First-principles data

MgInMoF6 (P-31c) was studied in r²SCAN+U and HSE06, where its highest LO frequency of the IR-active modes equals 539 cm-1.
Within r2SCAN meta-GGA, ZnTeO4 (Pbcn) is found to have a highest LO frequency of the IR-active modes of 784 cm-1.
Within r²SCAN+U and HSE06, Co2(AsO4)Cl (P21/m) is found to have a highest LO frequency of the IR-active modes of 986 cm-1.
Within r²SCAN+U and HSE06, YMoO3 (Pnma) is found to have a highest LO frequency of the IR-active modes of 688 cm-1.
Within r²SCAN+U and HSE06, Cu2GaCrO4 (P-3m1) is found to have a highest LO frequency of the IR-active modes of 771 cm-1.
CoMnSe2 (P-4m2) was studied in r²SCAN+U+rVV10 and HSE06, where its highest LO frequency of the IR-active modes equals 256 cm-1.
Within r2SCAN meta-GGA, SrAgSeF (P4/nmm) is found to have a highest LO frequency of the IR-active modes of 365 cm-1.
Within r²SCAN and r²SCAN+rVV10, Ca2ZnBi2 (Cmc21) is found to have a highest LO frequency of the IR-active modes of 235 cm-1.
CaTe2O5 (P21/c) was studied in r2SCAN meta-GGA, where its highest LO frequency of the IR-active modes equals 796 cm-1.
Li5SbO5 (C2/m) was studied in r2SCAN meta-GGA, where its highest LO frequency of the IR-active modes equals 817 cm-1.
Na2Ni(SO4)2·4H2O (P21/c) was studied in r²SCAN+U and HSE06, where its highest LO frequency of the IR-active modes equals 3552 cm-1.
Pr2CuO4 (Cmce) was studied in r²SCAN and HSE06, where its highest LO frequency of the IR-active modes equals 731 cm-1.
BaV8O16 (P-1) was studied in PBEsol+U, where its highest LO frequency of the IR-active modes equals 724 cm-1.
Ca2CrZrO6 (P21/c) was studied in r²SCAN+U and HSE06, where its highest LO frequency of the IR-active modes equals 784 cm-1.
Fe3F8·2H2O (P-1) was studied in r²SCAN+U and HSE06, where its highest LO frequency of the IR-active modes equals 3674 cm-1.
AgCuF6 (R-3) was studied in r²SCAN and HSE06, where its highest LO frequency of the IR-active modes equals 611 cm-1.